- ZnBe$_4$Te$_5$ (space group I$\bar{4}$m2): PBEsol0 computed E$_g$ 3.3 eV
- Cd2Hg6S5Te3 (space group P3m1): EV93 computed E$_g$ 0.0 eV
- VBiO$_3$ (space group P2$_1$/c): r2SCAN+U computed E$_g$ 1.1 eV
- O3-CoO$_2$: PBEsol+DMFT computed E$_g$ 0.0 eV